According to hybrid DFT (HSE06), a Ga-on-Ge substitution in orthorhombic perovskite ZnGeO₃ (1 of 8 replaced) (remark: doubtful: it includes the strain energy of another functional's geometry) has a substitution energy of 2.1 eV.
At the BEEF-vdW level, La substituting for Sr in SrPtPd2As (C2/m) (1 in 6) (remark: doubtful: it includes the strain energy of another functional's geometry) shows a substitution energy of -1.0 eV.
At the MACE-MPA-0 (machine-learned potential) level, Mg substituting for Ag (site 2 of 4) in Ag4Al7 (P1) (1 in 12) (remark: doubtful) shows a substitution energy of 0.0 eV.
At the PET-OMat-S+D3(BJ) (machine-learned potential) level, an As-on-Se substitution (site 1 of 4) in Sn₃Ti₂S₆Se₄ (P3m1) (1 of 12 replaced) shows a substitution energy of 1.4 eV.
According to DFT (PBEsol), a Ca-on-La substitution in Co₂RuLa (R3m) (1 of 8 replaced) has a substitution energy of 0.8 eV.
At the AM05 level, a Pb-on-Au substitution in Au₂Nb₃ (I4/mmm) (1 of 10 replaced) (remark: doubtful: it includes the strain energy of another functional's geometry) shows a substitution energy of 1.1 eV.
According to DFT (LDA), a Pt-on-Ge substitution in Y₅Ge₃ (P6₃/mcm) (1 of 12 replaced) (remark: doubtful: it includes the strain energy of another functional's geometry) has a substitution energy of 0.3 eV.
At the PET-OMat-S (machine-learned potential) level, a W-on-Nb substitution in NbTa₂N₃ (P6̄) (1 of 6 replaced) shows a substitution energy of 1.9 eV.
At the DFT (r2SCAN) level, an I-on-S substitution in CuCNS (P6₃mc) (1 of 8 replaced) shows a substitution energy of 2.2 eV.
At the DFT (PBEsol) level, a Zr-on-Ti substitution (3-fold site) in Ti₈SiC₃ (R3̄m) (1 of 16 replaced) shows a substitution energy of -0.4 eV.
According to SOGGA11, Rb substituting for Sr in rock-salt SrO (Fm-3m) (1 in 16) has a substitution energy of 4.8 eV.
At the PET-OMAD-S (machine-learned potential) level, a Si-on-Al substitution in Al₃NiTa₂ (R3̄m) (1 of 12 replaced) shows a substitution energy of -0.5 eV.
According to optB88-vdW, a P-on-Te substitution (next to 3 Cd and 1 Hg) in ordered Mg₀.₂Cd₀.₂Hg₀.₆Te (Cm) (1 of 15 replaced) (remark: doubtful: it includes the strain energy of another functional's geometry) has a substitution energy of 1.2 eV.
At the DFT (r2SCAN) level, Ge substituting for Si in Co2AlSi2 (P-3m1) (1 in 18) shows a substitution energy of 0.8 eV.
According to r²SCAN+D4, a Li-on-Zn substitution (site 2 of 3) in ordered Cd₀.₅Zn₀.₅S₀.₅Se₀.₅ (Pmm2) (1 of 6 replaced) has a substitution energy of 0.5 eV.
At the HSE06+D3(BJ) level, Bi substituting for Te in MgTe (R-3m) (1 in 14) (remark: doubtful: it includes the strain energy of another functional's geometry) shows a substitution energy of 2.6 eV.
At the r²SCAN+SOC level, a Ru-on-Ir substitution in Al₅IrTi (P4/mmm) (1 of 4 replaced) shows a substitution energy of 0.7 eV.
At the DFT (PBEsol) level, a Se-on-Sb substitution in Al₅GaAs₅Sb (P3m1) (1 of 4 replaced) (remark: doubtful) shows a substitution energy of -0.8 eV.
At the r²SCAN+rVV10 level, a Pt-on-Au substitution (next to 3 Au) in CuAu₃La₂ (Pmm2) (1 of 12 replaced) shows a substitution energy of -0.4 eV.
According to SOGGA, a Si-on-Ga substitution (next to 1 As and 3 P) in Ga₆P₂As₃Sb (Pm) (1 of 12 replaced) (remark: doubtful: it includes the strain energy of another functional's geometry) has a substitution energy of 1.2 eV.
According to rev-vdW-DF2, a P-on-C substitution in NaCN₄H₃O (Pmma) (1 of 4 replaced) has a substitution energy of 2.0 eV.
According to MACE-MPA-0 (machine-learned potential), a Br-on-S substitution in Cd₃SSeTe (P6₃mc) (1 of 6 replaced) has a substitution energy of -0.2 eV.
According to r²SCAN+rVV10, an Au-on-Pt substitution (next to 8 Pt and 4 V) in Pt₆VTi (P4/mmm) (1 of 24 replaced) (remark: doubtful: it includes the strain energy of another functional's geometry) has a substitution energy of 0.8 eV.
At the optPBE-vdW level, Zn substituting for Co in La3Co2Sn7 (P2/m) (1 in 4) shows a substitution energy of 0.4 eV.
At the optB88-vdW level, a Ga-on-Si substitution in CrB-type ZrSi (1 of 12 replaced) (remark: doubtful: it includes the strain energy of another functional's geometry) shows a substitution energy of 0.2 eV.
At the SevenNet-0 (machine-learned potential) level, a Zn-on-Al substitution in ordered Sc₀.₂₅In₀.₅Al₀.₂₅N (P2/m) (1 of 4 replaced) shows a substitution energy of 1.8 eV.
At the SevenNet-0 (machine-learned potential) level, a Zn-on-Zr substitution in AlB2-type ZrB₂ (P6/mmm) (1 of 8 replaced) shows a substitution energy of 4.0 eV.
At the DFT (r2SCAN) level, an Al-on-Fe substitution in ZnPdRhFe (F4̄3m) (1 of 8 replaced) shows a substitution energy of -1.7 eV.
At the hybrid DFT (HSE06) level, a Sc-on-Hf substitution in HfYGe (P4/nmm) (1 of 8 replaced) shows a substitution energy of -0.2 eV.
At the DFT (r2SCAN) level, a Te-on-Se substitution (site 1 of 3) in a sheet of ordered HfS₀.₅Se₁.₅ (1 of 18 replaced) shows a substitution energy of 0.9 eV.
At the DFT (PBEsol) level, a Pb-on-Sb substitution in AgSbS₂ (Pnma) (1 of 8 replaced) shows a substitution energy of 0.2 eV.
At the PET-OMat-S (machine-learned potential) level, Sb substituting for Sn (site 3 of 3) in Mg6Sn5Bi (C2/m) (1 in 10) (remark: doubtful: it relaxed to a cell whose proportions differ from the given one's by over 8%) shows a substitution energy of -0.2 eV.